Calculated properties

crystal & symmetry & functional & intraband plasma frequency [eV] & root mean square (RMS) electron velocity on the Fermi surface [×10⁵ m/s] & resistivity–mean free path product (ρλ) [×10⁻¹⁶ Ω m²] & plasma frequency along the direction where it is lowest [eV] & max. plasma freq. [eV] & ρ × λ (best axis) [×10⁻¹⁶ Ω m²] \\
\hline
SrCa$_2$Pd$_2$Pt$_7$ & R$\bar{3}$m, no. 166 & r²SCAN & 3.68 & 4.59 & 18.2 & 1.86 & 4.31 & 13.6 \\